Calculated properties

Cu₃MgFe₂O₈ in R-3m by r2SCAN meta-GGA → net moment 5.00 μB/formula unit